First-principles data

* Ba₅SrTi₄O₁₄ (Amm2), +1% uniaxial strain along [001], other dimensions held: PBEsol elastic strain energy 0.759 meV atom⁻¹, applied uniaxial stress (σ > 0 for tension) 1.906 GPa
* InAlAsSb (Pmm2), at 1 GPa: HSE06 calculated smallest valence-to-conduction band gap at the same k-point 0.884 eV
* CsAt (cesium astatide) (Pm3̄m): r2SCAN+rVV10 ΔE_hull 0.0 meV atom⁻¹, crystal density 5.70 g/cc, ΔEf with SOC -1.505 eV/atom
* Y2PbSnO6 (R-3): PET-MAD-S 1.6 (machine-learned potential) lowest optical phonon frequency at Γ (imaginary shown as negative) 71.27 cm^-1, lattice thermal conductivity (κxx + κyy + κzz)/3 at 300 K 3.050 W/(m K), lattice thermal conductivity perpendicular to the c axis at 300 K 3.027 W/(m K), lattice thermal conductivity in the c direction at 300 K 3.096 W/(m K), κl,avg (300 K, no isotope scattering) 3.054 W/(m K)
* hexagonal CsMnF3 (P63/mmc): r2SCAN+U minimum manganese–fluorine bond distance d_min 2.12 Å, minimum cesium–fluorine bond distance d_min 3.08 Å
* Li₂HgRhF₈ (Cmmm): r2SCAN energy offset ΔE to the next same-spin valence band 0.00 eV
* SrIn₂Bi₂ (P6₃/mmc): PBEsol heat of formation -0.35 eV/atom
* La₂NpO₆ (C2/m): r2SCAN+U main component Vzz of the EFG tensor at La 3.63 ×10²¹ V/m², EFG asymmetry parameter η at the La site 0.45, magnitude of CQ(La) 18.1 MHz, highest La NQR frequency 3.79 MHz
* monolayer MoTeS stacked on monolayer phosphorene: HSE06 with r2SCAN's spin-orbit shift calculated band gap Eg of phosphorene 1.554 eV, calculated band gap Eg of MoTeS 1.490 eV
* CdMgPt2Al (I-4m2): r2SCAN lowest optical phonon frequency at Γ (imaginary shown as negative) 70.68 cm^-1
* Ba2PdPtZn6 (Fm-3m): r2SCAN imaginary part of the interband dielectric function at 3 eV 13, imaginary part of the interband dielectric function at 5 eV 5.9
* RbCaSbI₆ (P312): SG4 electron effective mass m* 1.42 m_0
* BaSnS₃ (Pnma): r2SCAN+rVV10 calculated Eg 1.14 eV
* TlVCl₃ (P6₃/mmc): r2SCAN+U+rVV10 shifted to the HSE06 gap refractive index at 589 nm (E ⊥ c) 2.03, refractive index for 589 nm light polarised parallel to the c-axis 2.06
* AgCuIn2Te4 (I-4), at 1 GPa: r2SCAN (remark: without LO-TO splitting) ω_max(Γ) 176 cm^-1
* Sc₆FeGa₂ (P6̄2m): r2SCAN main component Vzz of the EFG tensor at Fe 1.80 ×10²¹ V/m², EFG asymmetry parameter η at the Fe site 0.00, main component Vzz of the EFG tensor at Ga 9.77 ×10²¹ V/m², EFG asymmetry parameter η at the Ga site 0.00, magnitude of CQ(Ga) 40.4 MHz, highest Ga NQR frequency 20.2 MHz
* Pt₂Au (P3̄m1): r2SCAN orbital-resolved DOS at EF for Pt 5d (eV⁻¹ per Pt atom) 1.51, orbital-resolved DOS at EF for Au 5d (eV⁻¹ per Au atom) 0.28
* ordered Mg₀.₅Zn₀.₅Se (I4̄2d): r2SCAN+rVV10 and r2SCAN electron Fröhlich coupling constant 0.547, polaronic binding energy of a conduction electron 20 meV, conduction-band polaron mass 0.19 m_0, hole–LO-phonon Fröhlich coupling αh 1.29, hole-polaron binding energy Eb 47 meV, polaron mass for holes 1.2 m_0
* Eu₃Dy₂Si₃ (P4/mbm): r2SCAN (remark: 4f moments left out; the magnetic order is undecided) magnetic moment 2.75 Bohr magnetons per atom
* C₉H₁₀Br₂O (P1̄): r2SCAN+rVV10 mean Bader atomic volume of carbon 9.6 Å³, mean Bader atomic volume of hydrogen 6.4 Å³, mean Bader atomic volume of oxygen 12.8 Å³, mean Bader atomic volume of bromine 36.0 Å³
* Sc₄AgZnGa₂ (R3̄m): r2SCAN elastic constant C11 165 GPa, elastic constant C12 53.4 GPa, elastic constant C13 39.8 GPa, elastic constant C33 180 GPa, elastic constant C44 41.7 GPa, elastic constant C14 -19.9 GPa
* Cs₂Ni₃Se₄ (Fmmm): HSE06 optical dielectric constant 5.80, refractive index n 2.41, refractive index anisotropy (Δn) 0.460, below-gap reflectance 0.171, αel 34.4 Å³ per formula unit
* Cs2Mg2PSb (P4mm): TASK electron effective mass m* 0.40 m_0
* FeAlGe₂ (Cmce): r2SCAN mean atomic volume 15.4 Å³ per atom
* Hf₃ZrN₃ (I4̄3m): r2SCAN logarithmic derivative of the magnetic moment with respect to volume 5.74, B 221 GPa
* Sc₄Ru₂LiCu (P4/mmm), 1 + 1 superlattice: HSE06 heat of formation -0.48 eV/atom
* MgCdSi₂As₄ (I4̄): r2SCAN bulk modulus K 67 GPa
* LiNbO2 (P63/mmc), at 600 K: r2SCAN a-axis lattice thermal conductivity 12 W/(m K), b-axis lattice thermal conductivity 12 W/(m K), κL along c 2.5 W/(m K)
* CdBeS₂ (I4̄2d), vanadium dopant on a Cd site: r2SCAN with HSE06 band edges no-phonon line energy for hole trapping by the defect in charge state 0 1.78 eV, relaxation energy for hole capture in charge state 0 0.58 eV, average phonon energy ⟨ħω⟩ for hole trapping at a defect of charge 0 38 meV, HR factor S, lower limit (h⁺ capture, charge state 0) 15.0, classical nonradiative hole-trapping barrier (defect charge 0 before capture) 0.63 eV, luminescence band maximum for radiative capture of a hole by the defect with charge 0 1.20 eV
* Ni₄Au₂Ge₇ (C2/m): r2SCAN perceptual lightness L* 82, colour parameter a* -1, CIELAB b* (+ yellow, − blue) 2, CIE 1976 a,b chroma 2
* Ca₅MgAu₆ (Immm): r2SCAN energy width ΔE of the hyperbolic window 0.00 eV, ⟨ε2^inter⟩ (800–2500 nm) 24
* Tl₂MnAs₂S₅ (Cmce): r2SCAN shifted to the HSE06 gap calculated excess of the optical onset over the energy gap 0.23 eV, direct-transition absorption onset at α = 10 × 10⁴ cm⁻¹ 2.78 eV, direct absorption coefficient at 589 nm 0.00 per μm, ideal PCE at 0.5 μm absorber thickness (direct transitions only) 10.0 %